Computed values

Q: What does r2SCAN meta-GGA give for SrAgP in P63/mmc, #194?
A: The ε(0) is 21.

Q: What does r²SCAN+rVV10 shifted to the HSE06 gap give for K2AuAlCl6 in C2?
A: The refractive index n along [010] at λ = 589 nm is 1.62, the refractive index (589 nm, 17° from c) is 1.62 and the RI at 589 nm (vibration direction 25° from a) is 1.71.

Task: estimate the r2SCAN meta-GGA result for Ag6GeO4(SO4) in I41/amd, #141.
Answer: rms vibrational amplitude of silver in the c direction at 298 K 0.115 angstrom, rms displacement of Ag perpendicular to c at 298 K 0.118 angstrom, rms vibrational amplitude of germanium in the c direction at 298 K 0.088 angstrom, rms displacement of Ge perpendicular to c at 298 K 0.088 angstrom, rms vibrational amplitude of sulfur in the c direction at 298 K 0.100 angstrom and rms displacement of S perpendicular to c at 298 K 0.092 angstrom

Q: What does r2SCAN meta-GGA give for the (21-30) surface of HfZr in P-6m2?
A: The surface energy per unit area is 1.9 J/m^2.

Q: What does r²SCAN+rVV10 give for Si0.79Al0.21O1.548N0.231 glass (remark: a learned potential made the glass; the cells have voids; this method failed its lab check; its conductivities tend to be low)?
A: The k_AF (T = 100 K) is 0.436 W m⁻¹ K⁻¹, the k_AF (T = 150 K) is 0.637 W m⁻¹ K⁻¹, the k_AF (T = 200 K) is 0.782 W m⁻¹ K⁻¹, the k_AF (T = 250 K) is 0.889 W m⁻¹ K⁻¹, the k_AF (T = 400 K) is 1.08 W m⁻¹ K⁻¹ and the k_AF (T = 500 K) is 1.15 W m⁻¹ K⁻¹.

Task: estimate the r²SCAN + spin-orbit coupling result for electron transport in SbSe2 in C2/m, #12 (remark: The undoped crystal's own electrons and holes change the coefficient by 10 μV/K or more up to 10¹⁸ per cm³ at 900 K, and the second set's often at heavier doping and lower temperature too. Those values hang on the gap, and on giving electrons and holes the same relaxation time. r2SCAN usually makes a gap too narrow. HSE06 gives these bands a gap of 1.14 eV).
Answer: Seebeck coefficient S at T = 600 K and doping concentration 1e+18 cm⁻³ -534 uV/K, Seebeck coefficient S at T = 600 K and doping concentration 1e+19 cm⁻³ -341 uV/K, Seebeck coefficient S at T = 600 K and doping concentration 1e+20 cm⁻³ -180 uV/K and Seebeck coefficient S at T = 600 K and doping concentration 1e+21 cm⁻³ -70 uV/K

Q: What does r2SCAN meta-GGA give for ordered HgSe0.5Te0.5 in P-4m2, #115?
A: The atomic volume is 32 A^3/atom.

Task: estimate the DFT (PBEsol) result for LiScSnPbO6 in R3.
Answer: electron effective mass 0.45 m₀

Task: estimate the r²SCAN+U result for BaAg2CuF6 in P21/c, #14.
Answer: magnetization M 0.1 μB/atom

Task: estimate the DFT (PBEsol) result for K2TiBr6 in I4/m.
Answer: ε(0) 10

Q: What does r²SCAN shifted to the HSE06 gap give for EuAl2As2O7 in R32, #155?
A: The threshold energy for direct absorption of 1 per micrometer is 2.94 eV, the calculated onset–gap separation (E_onset − E_gap) is 0.01 eV, the threshold energy for direct absorption of 10 per micrometer is 5.08 eV, the α_direct at λ = 589 nm is 0.00 per μm and the ideal PCE at 0.5 μm absorber thickness (direct transitions only) is 5.1 %.

Task: estimate the PET-OMat-S (machine-learned potential) result for GaB3P3Sb in Cm, #8.
Answer: Debye temperature (elastic) 579.2 K